First-principles data

With r²SCAN+rVV10, we obtain for the (001) surface of Sr2Mg3Se5 (P2/m) a specific surface energy of 0.43 J/m². Calculations on ScHfN$_2$ (P6$_3$/mmc) with r²SCAN+D3(BJ) yield a DOS within ~0.4 eV of E$_F$ of 0.264 states/eV per atom. Calculations on Y2AsP (R-3m) with r2SCAN meta-GGA yield a ⟨q$_{Bader}$⟩(Y) of 1.85 e, a ⟨q$_{Bader}$⟩(As) of -1.81 e and a ⟨q$_{Bader}$⟩(P) of -1.89 e. Calculations on vacancy-ordered double perovskite rubidium hexachlorozirconate (Fm-3m) with sX-LDA yield a calculated energy band gap of 4.62 eV.